Computed values

Compound  Space group  Functional  Result
tetragonal Y$_{2}$Ni$_{3}$RhGa$_{4}$  P$\bar{4}$m2  r²SCAN  energy above hull 14 meV/atom; cohesive energy 4.58 eV/atom; states at Fermi level 0.59 per eV per atom; unenhanced Sommerfeld coefficient 13.8 mJ/(mol K²); density 7.48 g/cm³
cubic CaAg$_{4}$Bi  F$\bar{4}$3m  r²SCAN  energy above hull 86 meV/atom; cohesive energy 2.88 eV/atom; states at Fermi level 0.34 per eV per atom; unenhanced Sommerfeld coefficient 4.86 mJ/(mol K²); density 8.76 g/cm³; formation energy with spin-orbit coupling -0.232 eV/atom